NaLi8Sb3 in P-3m1, #164; optB86b-vdW; cell volume V 217.4 Å³; number of formula units Z 1
RbNaPtS2 in Cmc2_1, #36; r2SCAN+rVV10; cell volume V (Z = 4) 467.0 Å³; volume per atom 23.35 Å³